At the DFT (PBE) level, Zr3Sb (Pm-3n) shows a unit cell volume (Z = 2) of 177.4 Å³ and a volume per atom of 22.18 Å³.
According to r2SCANh, Zn3P4S (Pna21) has a unit cell volume (Z = 4) of 639.4 Å³.
At the DFT (PBEsol) level, NiSbS2Te2 (P-6m2) shows a unit cell volume of 134.4 Å³ and a number of formula units Z of 1.
At the r2SCAN+D3(BJ) level, CaMgSi (P4/nmm) shows a unit cell volume of 136.9 Å³ and a number of formula units Z of 2.
According to r2SCAN meta-GGA, NbGaF6 (P312) (remark: doubtful: it relaxed to a cell whose proportions differ from the given one's by over 8%) has a unit cell volume (Z = 1) of 141.2 Å³.
At the r2SCAN meta-GGA level, NiSc7Br12 (R-3) shows a unit cell volume (hexagonal axes, Z = 3) of 1600 Å³.
According to r2SCAN meta-GGA, Hf2CoCuSn2 (P3m1) has a unit cell volume of 109.4 Å³ and a number of atoms in the cell of 6.
At the PBE+U level, EuSnGe2P3 (Pmc21) shows a unit cell volume of 333.5 Å³ and a number of atoms in the cell of 14.